Simulation summary

At the DFT (PBEsol) level, CaPtPdGa₅ (Imm2) shows a unit cell volume of 287.5 Å³, a number of formula units Z of 2 and a volume per atom of 17.97 Å³.
At the LAK level, ZrIr2Pt (P4/mmm) shows a cell volume of 64.64 Å³ and a number of atoms in the cell of 4.
At the DFT (PBEsol) level, In₂AlNSb₂ (F222) shows a unit cell volume of 510.4 Å³ and a number of atoms in the cell of 24.
At the DFT-LDA level, TaRe₃ (P2/m) shows a unit cell volume of 59.93 Å³ and a number of atoms in the cell of 4.
According to DFT-LDA, CaCdZn₂Te₄ (R3m) has a unit-cell volume (hexagonal axes) of 766.7 Å³ and a number of atoms in the cell of 24.
According to DFT (PBEsol), CsKHf₂Te₄ (Pm) has a unit-cell volume of 251.0 Å³ and a number of formula units Z of 1.
At the PBEsol+D3(BJ) level, Al₄P₂BiAs (I4̄) shows a volume of the unit cell (16 atoms) of 365.7 Å³.
At the r2SCAN meta-GGA level, ordered LiTa₀.₅Nb₀.₅O₃ (R3̄) shows a unit cell volume (hexagonal axes, 30 atoms) of 317.5 Å³ and a volume per atom of 10.58 Å³.
According to r2SCAN meta-GGA, Ag2CoO2 (P-3m1) has a volume of the unit cell of 60.80 Å³, a number of formula units Z of 1 and a volume per atom of 12.16 Å³.
According to r2SCAN meta-GGA, LiF has a cell volume V (Z = 4) of 63.52 Å³ and a volume per atom of 7.940 Å³.
At the r2SCAN meta-GGA level, LaRh3P (I4mm) shows a unit cell volume of 173.1 Å³ and a number of atoms in the cell of 10.
At the r2SCAN+SOC level, SnPb₃C₂Ge₂ (Pmm2) shows a cell volume V of 192.7 Å³, a number of atoms in the cell of 8 and a volume per atom of 24.08 Å³.
At the mBEEF level, Ta₂CoAl₃ (P6₃/mmc) shows a cell volume of 170.6 Å³ and a number of atoms in the cell of 12.
At the PET-OMat-S (machine-learned potential) level, CrPdNi₆ (P4/mmm) shows a unit cell volume (8 atoms) of 91.58 Å³.
According to rigid-ion Morse (force field), ZrO₂ (Pca2₁) has a unit-cell volume (Z = 4) of 137.0 Å³.
According to r2SCAN+U, PtTiF4 (P21/c) has a cell volume V of 967.7 Å³ and a number of formula units Z of 12.